Calculated properties

crystal	space group	case	functional	remark	result
SnGeSeTe	Pmmm, orthorhombic	-	DFT-PBEsol	-	Hill-averaged shear modulus G_H 37.00 GPa; E_VRH 90.64 GPa; Poisson's ratio ν_H in the Hill approximation 0.225; polycrystalline P-wave velocity 4.073 km/s; speed of sound (shear waves, polycrystal) 2.426 km/s; Debye characteristic temperature from elastic data 268.9 K
CsLiTeBr5Cl	P1, triclinic	-	DFT-PBEsol	-	Hill-averaged shear modulus G_H 4.47 GPa; E_VRH 11.88 GPa; max. Γ phonon freq. (computed cell) 280.6 cm^-1; CsLiTeCl6–CsLiTeBr6 mixing energy (P312 endmembers as reference) -0.468 meV/atom; Poisson's ratio ν_H in the Hill approximation 0.328; polycrystalline P-wave velocity 2.228 km/s
Y2GeBr2	R-3m, rhombohedral	-	DFT (LDA)	-	Hill-averaged shear modulus G_H 16.96 GPa; E_VRH 43.25 GPa; elastic stiffness coefficient c11 75.33 GPa; elastic stiffness coefficient c12 25.38 GPa; elastic stiffness coefficient c13 16.11 GPa; elastic stiffness coefficient c33 39.95 GPa
RhAsS	Pmn21, orthorhombic	-	BEEF-vdW	-	Hill-averaged shear modulus G_H 72.85 GPa; E_VRH 183.4 GPa; Poisson's ratio ν_H in the Hill approximation 0.259; polycrystalline P-wave velocity 5.796 km/s; speed of sound (shear waves, polycrystal) 3.308 km/s; Debye characteristic temperature from elastic data 422.0 K
AuInS2	R-3m, rhombohedral	-	DFT-r2SCAN	-	Hill-averaged shear modulus G_H 16.01 GPa; E_VRH 44.58 GPa; elastic stiffness coefficient c11 80.93 GPa; elastic stiffness coefficient c12 36.75 GPa; elastic stiffness coefficient c13 55.15 GPa
Cu2ZnSiSe2Te2	Fmm2, orthorhombic	-	DFT-PBEsol	-	Hill-averaged shear modulus G_H 27.58 GPa; E_VRH 72.44 GPa; Poisson's ratio ν_H in the Hill approximation 0.314; polycrystalline P-wave velocity 4.240 km/s; speed of sound (shear waves, polycrystal) 2.210 km/s; Debye characteristic temperature from elastic data 257.8 K
MgIr2In	Fm-3m, cubic	-	PET-OMAD-S (machine-learned potential)	-	Hill-averaged shear modulus G_H 81.52 GPa; E_VRH 211.6 GPa; elastic stiffness coefficient c11 245.6 GPa; elastic stiffness coefficient c12 139.1 GPa; elastic stiffness coefficient c44 108.5 GPa; Poisson's ratio ν_H in the Hill approximation 0.298
MgCoSn	P4/nmm, tetragonal	with the lattice vectors of MgCoGe	PET-OMat-S (machine-learned potential)	-	Hill-averaged shear modulus G_H 29.52 GPa; E_VRH 83.17 GPa; elastic stiffness coefficient c11 237.7 GPa; elastic stiffness coefficient c12 129.6 GPa; elastic stiffness coefficient c13 91.39 GPa; elastic stiffness coefficient c33 263.5 GPa
LaMnSbO6	P312, trigonal	-	PET-OMat-S (machine-learned potential)	-	Hill-averaged shear modulus G_H 54.96 GPa; E_VRH 145.2 GPa; elastic stiffness coefficient c11 241.4 GPa; elastic stiffness coefficient c12 114.1 GPa; elastic stiffness coefficient c13 89.59 GPa; elastic stiffness coefficient c33 171.7 GPa
HfTiO4	P21/m	-	DFT-PBEsol	-	Hill-averaged shear modulus G_H 65.30 GPa; E_VRH 172.8 GPa; Poisson's ratio ν_H in the Hill approximation 0.323; polycrystalline P-wave velocity 5.736 km/s; speed of sound (shear waves, polycrystal) 2.933 km/s
Cd3Hg3S4Se2	P3m1	-	DFT-PBEsol	-	Hill-averaged shear modulus G_H 15.43 GPa; E_VRH 42.46 GPa; elastic stiffness coefficient c11 78.37 GPa; elastic stiffness coefficient c12 49.33 GPa; elastic stiffness coefficient c13 42.14 GPa; elastic stiffness coefficient c33 89.07 GPa
Pt2Cu3	R-3m, rhombohedral	-	PET-OMat-S (machine-learned potential)	-	Hill-averaged shear modulus G_H 67.95 GPa; E_VRH 181.1 GPa; elastic stiffness coefficient c11 317.0 GPa; elastic stiffness coefficient c12 124.0 GPa; elastic stiffness coefficient c13 123.6 GPa; elastic stiffness coefficient c33 257.1 GPa
CuH2OCl	Pmma, orthorhombic	-	DFT-r2SCAN	-	Hill-averaged shear modulus G_H 5.64 GPa; E_VRH 16.18 GPa; Poisson's ratio ν_H in the Hill approximation 0.434; polycrystalline P-wave velocity 3.756 km/s; speed of sound (shear waves, polycrystal) 1.283 km/s
HfNbBN	R3m, rhombohedral	-	MACE-MPA-0 (machine-learned potential)	-	Hill-averaged shear modulus G_H 140.4 GPa; E_VRH 349.1 GPa; elastic stiffness coefficient c11 378.3 GPa; elastic stiffness coefficient c12 128.2 GPa; elastic stiffness coefficient c13 150.1 GPa; elastic stiffness coefficient c33 432.9 GPa
BaPdAlGa	R3m, rhombohedral	-	PET-MAD-S 1.6 (machine-learned potential)	-	Hill-averaged shear modulus G_H 25.10 GPa; E_VRH 65.98 GPa; elastic stiffness coefficient c11 121.2 GPa; elastic stiffness coefficient c12 64.98 GPa; elastic stiffness coefficient c13 24.43 GPa; elastic stiffness coefficient c33 85.87 GPa
Ac4Se3SCl4	P-43m	-	DFT-PBEsol	-	Hill-averaged shear modulus G_H 20.46 GPa; E_VRH 54.70 GPa; max. Γ phonon freq. (computed cell) 223.1 cm^-1; AcSCl–AcSeCl mixing energy (F-43m endmembers as reference) 1.956 meV/atom; Poisson's ratio ν_H in the Hill approximation 0.337; polycrystalline P-wave velocity 3.678 km/s
Ti6PdPt	Pm-3, cubic	-	PET-OMat-S (machine-learned potential)	-	Hill-averaged shear modulus G_H 51.72 GPa; E_VRH 138.5 GPa; max. Γ phonon freq. (computed cell) 315.8 cm^-1; Ti3Pt–Ti3Pd mixing energy (Pm-3n endmembers as reference) 2.446 meV/atom; Poisson's ratio ν_H in the Hill approximation 0.339; polycrystalline P-wave velocity 5.289 km/s
Ti5MoCu2	I4/mmm	-	EAM (force field)	-	Hill-averaged shear modulus G_H 44.90 GPa; E_VRH 119.6 GPa; elastic stiffness coefficient c11 198.4 GPa; elastic stiffness coefficient c12 49.08 GPa; elastic stiffness coefficient c13 106.2 GPa; elastic stiffness coefficient c33 144.6 GPa
MnRu2PtNi4	P4/mmm	-	DFT-r2SCAN	doubtful	Hill-averaged shear modulus G_H 82.23 GPa; E_VRH 215.0 GPa; elastic stiffness coefficient c11 248.0 GPa; elastic stiffness coefficient c12 155.0 GPa; elastic stiffness coefficient c13 149.3 GPa; elastic stiffness coefficient c33 271.1 GPa
KB2TaO6	R-3, rhombohedral	-	SevenNet-l3i5 (machine-learned potential)	-	Hill-averaged shear modulus G_H 31.91 GPa; E_VRH 78.10 GPa; elastic stiffness coefficient c11 177.0 GPa; elastic stiffness coefficient c12 8.47 GPa; elastic stiffness coefficient c13 24.37 GPa; elastic stiffness coefficient c33 40.85 GPa
FePd2PtNi4	Pm, monoclinic	-	MACE-MPA-0 (machine-learned potential)	-	Hill-averaged shear modulus G_H 80.48 GPa; E_VRH 212.4 GPa; max. Γ phonon freq. (computed cell) 241.1 cm^-1; energy relative to the ordered Pmmm structure 5.152 meV/atom; Poisson's ratio ν_H in the Hill approximation 0.320; polycrystalline P-wave velocity 5.205 km/s
Zn5S4Se	R3m, rhombohedral	-	MACE-MPA-0 (machine-learned potential)	-	Hill-averaged shear modulus G_H 30.10 GPa; E_VRH 78.58 GPa; elastic stiffness coefficient c11 116.4 GPa; elastic stiffness coefficient c12 46.56 GPa; elastic stiffness coefficient c13 37.68 GPa; elastic stiffness coefficient c33 128.5 GPa
FeRhCu4	Amm2, orthorhombic	-	MACE-MPA-0 (machine-learned potential)	-	Hill-averaged shear modulus G_H 48.18 GPa; E_VRH 130.9 GPa; Poisson's ratio ν_H in the Hill approximation 0.359; polycrystalline P-wave velocity 4.903 km/s; speed of sound (shear waves, polycrystal) 2.300 km/s; Debye characteristic temperature from elastic data 331.7 K
MgAuAl4	C2/m, monoclinic	-	EAM (force field)	-	Hill-averaged shear modulus G_H 9.28 GPa; E_VRH 26.86 GPa; Poisson's ratio ν_H in the Hill approximation 0.447; polycrystalline P-wave velocity 4.301 km/s; speed of sound (shear waves, polycrystal) 1.334 km/s; Debye characteristic temperature from elastic data 174.4 K